DFT results

monoclinic Co2Fe5Pd3 (space group P2/m)
functional: r2SCAN
unit cell volume: 129.4 Å³
number of formula units Z: 1
volume per atom: 12.94 Å³

HgHfCO (space group P3m1)
functional: optB88-vdW
cell volume V: 68.95 Å³
number of formula units Z: 1

tetragonal Te3MoO12 (space group P4/m)
functional: PBEsol
cell volume (Z = 1): 207.5 Å³

tetragonal W4Pt5Cu (space group P4/mmm)
functional: EAM (force field)
unit cell volume: 158.7 Å³
number of formula units Z: 1
volume per atom: 15.87 Å³

orthorhombic strontium indium oxide (space group Ama2)
functional: HSE06
unit cell volume: 497.4 Å³
number of formula units Z: 4

tetragonal magnesium germanium diarsenide (space group I-42d)
functional: HSEsol
unit cell volume (16 atoms): 386.4 Å³

tetragonal WTcO4Cl2 (space group I4/mmm)
functional: r2SCAN+rVV10
volume of the conventional unit cell: 272.8 Å³
number of atoms in the cell: 16

CsGeB3O7 (space group Pna21)
functional: PBEsol
unit cell volume: 661.0 Å³
number of atoms in the cell: 48

tetragonal Sc2CuS4 (space group I4/mmm)
functional: PBEsol
unit cell volume: 253.6 Å³
number of formula units Z: 2

monoclinic Ba5Rh2 (space group C2/c)
functional: r2SCAN
unit-cell volume (28 atoms): 1095 Å³
volume per atom: 39.12 Å³

CdI2-type magnesium diiodide (space group P-3m1)
functional: r2SCAN+D3(BJ)
volume of the unit cell (3 atoms): 103.1 Å³
volume per atom: 34.38 Å³

Cs2SrP2O7 (space group C2/c)
functional: r2SCAN
volume of the unit cell (48 atoms): 834.2 Å³
volume per atom: 17.38 Å³